Formula	Symmetry	System	experiment	Theory	Remark	Result
CaZn2P2	P-3m1	-	-	r²SCAN	-	Raman shift of the strongest line 92 cm⁻¹; percentage share of the strongest Raman line in the spectrum's area 64; Raman efficiency dS/dΩ of the most intense line 1700 ×10⁻⁹ per cm per sr; Raman efficiency (total) 2600 ×10⁻⁹ per cm per sr; mean ε_∞ 9.64
Li2VO2Cl	C2/m	temperature: 300, mass of: Cl, mass: 19.0	-	Boltzmann equation in r2SCAN+U, with Cl's mass set to 19	without scattering by spins	r2SCAN+U phonon thermal conductivity in the b direction at 300 K from the Boltzmann transport equation with one element's atomic mass changed 4.79 W/(m·K); κ_L along c at 300 K (r2SCAN+U BTE, modified mass for one element) 2.65 W/(m·K)
PuAg2LaO2Te2	P4mm, tetragonal	-	-	r²SCAN	-	electron effective mass m* 17.00 m_e
TeAt3	C2/m, monoclinic	-	-	r2SCAN+rVV10	-	formation energy from the elements -0.03 eV per atom
chalcopyrite silver indium sulfide	-	(001) biaxial strain, ε = -4.5%	AgInS2 (chalcopyrite, I-42d): electron mobility = 150 cm²/(V s) (4e+15 carriers per cm³, 298 K, n-type, annealed under minimum S or Se pressure)	PBEsol on HSE06 bands + spin-orbit coupling	-	electron mobility averaged over all directions at 300 K 540.4 cm² V⁻¹ s⁻¹; average in-plane electron mobility at 300 K (strain plane) 538.2 cm² V⁻¹ s⁻¹; electron drift mobility at 300 K, perpendicular to the strain plane 544.8 cm² V⁻¹ s⁻¹; directionally averaged hole mobility at 300 K 31.18 cm² V⁻¹ s⁻¹; 300 K average hole mobility in the plane of the applied strain 31.56 cm² V⁻¹ s⁻¹; mobility of holes along the normal to the strained plane at T = 300 K 30.44 cm² V⁻¹ s⁻¹
PtHf	Pnma, orthorhombic	-	-	r²SCAN	-	mean imaginary part of the interband dielectric function from 800 to 2500 nm 28
AlIr2Sr2	Immm, orthorhombic	193Ir Mössbauer spectrum	-	r²SCAN	-	Ir IS vs. Ir metal 1.42 mm/s
TiRhCa2O6	P21/c, monoclinic	-	-	r²SCAN	-	K_0 191 GPa